lutetium(III) sulfide [Pnma, No. 62] | r2SCAN+D3(BJ) (remark: doubtful) | Im(ñ) at 589 nm 0.192